crystal & space group & theory & remark & net magnetic moment [μB/formula unit] \\
\hline
K2LaV2O7 & P21/m & r2SCAN & another spin order may be lower & 0.98 \\